Computed values

Q: What does DFT-HSE06 give for orthorhombic ordered Mg0.5Zn0.5Se (Cmmm) (superlattice period 1 + 1)?
A: The mean atomic volume is 26 A^3/atom.

Task: estimate the r²SCAN+D3(BJ) result for triclinic C6H12N2PdS4 (P-1).
Answer: mean atomic volume 11 A^3/atom

Q: What does r²SCAN+rVV10 give for monoclinic Ba2Sn3S8 (C2/m)?
A: The F_vib(50 K) is 33 meV per atom, the F_vib(100 K) is 29 meV per atom, the F_vib(200 K) is 10 meV per atom, the F_vib(298 K) is -20 meV per atom, the F_vib(600 K) is -153 meV per atom and the F_vib(1000 K) is -389 meV per atom.

Q: What does MACE-MPA-0 (machine-learned potential) give for cubic CuZn3Te4 (P-43m) (biaxial ε∥ = +2%, (110) plane)?
A: The mean atomic volume is 30 A^3/atom.

Task: estimate the r²SCAN+rVV10 result for AgAlTe2 (I-42d).
Answer: √⟨u²⟩ per Cartesian component for Ag at 298 K 0.171 angstrom, √⟨u²⟩ per Cartesian component for Al at 298 K 0.119 angstrom and √⟨u²⟩ per Cartesian component for Te at 298 K 0.124 angstrom

Task: estimate the r²SCAN+rVV10 result for monoclinic LiSbPo2 (C2/c).
Answer: CIE L* 86, a* coordinate in CIELAB color space -3, CIE b* 2 and C* value in CIELAB color space 4

Q: What does DFT-r2SCAN give for Nb4WMo3 (P4/mmm)?
A: The bulk resistivity times mean free path along the axis where the product is largest is 8.17 ×10⁻¹⁶ Ω m².

Task: estimate the r²SCAN with HSE06 band edges result for a Sn dopant on an In site (Sn(In)) in orthorhombic praseodymium indate (Pnma) (in the growth regime where the defect forms most readily) (remark: further charges may be stable).
Answer: E_f(q = +1, EF = E_VBM) -2.77 eV and E_f(q = -1, EF = E_VBM) 5.94 eV

Q: What does DFT-r2SCAN give for orthorhombic La2In (Pnma)?
A: The In 5p electron count per atom (filled states) is 2.2 and the centroid of the occupied In 5p PDOS (EF = 0) is -1.25 eV.

Q: What does r²SCAN with HSE06 band edges give for interstitial Sr (Sr(i)) in hexagonal SrAgP (P63/mmc) (remark: further charges may be stable)?
A: The unpaired-spin count for q = +2 is 0.00, the unpaired-spin count for q = +1 is 1 and the unpaired-spin count for q = 0 is 0.00.

Q: What does DFT-HSE06 give for the Al 2p3/2 XPS peak of orthorhombic ordered Ga0.25Al0.75N (Pmn21)?
A: The core-level-to-VBM binding energy difference is 70.84 eV.

Task: estimate the DFT-r2SCAN result for monoclinic Rh4Ge3As (Pm).
Answer: phonon-limited resistivity at room temperature along the most conductive direction (r2SCAN, with any spin-orbit correction) 19.60 μΩ cm

Q: What does DFT-r2SCAN give for Ca2NbN3 (Cmc21)?
A: The √⟨u²⟩ per Cartesian component for Ca at 298 K is 0.083 angstrom, the √⟨u²⟩ per Cartesian component for Nb at 298 K is 0.069 angstrom and the √⟨u²⟩ per Cartesian component for N at 298 K is 0.086 angstrom.

Q: What does DFT-HSE06 give for the (010) surface plane of orthorhombic HgCd2S3 (Cmc21) (top layer HgCd2S3, then HgCd2S3, from the bulk band edges)?
A: The surface ionization potential is 6.5 eV.

Task: estimate the r²SCAN+rVV10 result for TaF5 (C2/m).
Answer: √⟨u_a²⟩ of Ta at 298 K 0.108 angstrom, rms displacement u_rms of Ta along [010] at T = 298 K 0.103 angstrom, rms displacement of Ta along c at 298 K 0.115 angstrom, √⟨u_a²⟩ of F at 298 K 0.144 angstrom, rms displacement u_rms of F along [010] at T = 298 K 0.142 angstrom and rms displacement of F along c at 298 K 0.145 angstrom

Q: What does r²SCAN+rVV10 give for CrNpSe4 (P2/m)?
A: The calculated smallest direct band-gap energy Eg,dir is 0.60 eV and the calculated Eg (with SOC) is 0.27 eV.

Task: estimate the DFT-r2SCAN result for orthorhombic Ta6Cr5Al (Immm).
Answer: E_form 0.0 eV atom⁻¹

Q: What does r²SCAN with spin–orbit coupling give for hexagonal Ta2Fe3Ru (P63/mmc)?
A: The orbital moment of Fe for c-axis magnetisation is 0.056 μ_B and the μ_orb of Fe (spins ∥ a) is 0.085 μ_B.

Q: What does DFT-HSE06 give for monoclinic KSmPdO3 (C2/m)?
A: The εs is 13.

Q: What does r²SCAN with HSE06 band edges give for the O vacancy (V(O)) in triclinic LiNbAs2O7 (P1) (1a site (0.96, 0.01, 0.64), most favorable growth conditions for the defect) (remark: From another starting structure this defect rearranged the whole cell, so a lower form exists, its energies are upper limits, and its levels may be wrong)?
A: The defect formation energy at mid-gap is 0.82 eV.

Task: estimate the DFT-r2SCAN result for tetragonal Rh2ZnAl (P4/mmm).
Answer: N(E) within ~0.2 eV of EF 0.261 states/eV per atom, average Fermi velocity 7.711 10⁵ m/s, Drude plasma energy ħω_p averaged over directions 6.032 eV, ħω_p,ab 6.181 eV, unscreened plasma frequency along c 5.722 eV and direction-averaged resistivity scaling figure of merit (ρ0λ) 11.70 10⁻¹⁶ Ω m²

Q: What does DFT-r2SCAN give for orthorhombic CuInTiS3 (Cmcm)?
A: The Vzz(Cu) is 0.25 ×10²¹ V/m², the EFG asymmetry parameter η at the Cu site is 0.63, the magnitude of the Cu quadrupole coupling constant is 1.33 MHz, the Cu NQR frequency ν_NQR (highest line) is 0.706 MHz, the Vzz(In) is -2.52 ×10²¹ V/m² and the EFG asymmetry parameter η at the In site is 0.04.

Q: What does r²SCAN with spin–orbit coupling give for orthorhombic Mn3B4 (Immm)?
A: The magnetic anisotropy energy density is 0.27 MJ/m³, the MAE is 0.031 meV per magnetic atom, the anisotropy field Ba is 0.46 T, the hardness parameter κ is 0.40, the BH_max limit is 359 kJ/m³ and the spin magnetization is 1.44 T.

Q: What does r²SCAN+rVV10 with HSE06 band edges give for P63/mmc Ti(0001) on F-43m GaSb(111)B, fit 3 (remark: this method failed a lab check: a barrier's change between two metals on one substrate)?
A: The electron injection barrier is 0.701 eV and the hole injection barrier is -0.0865 eV.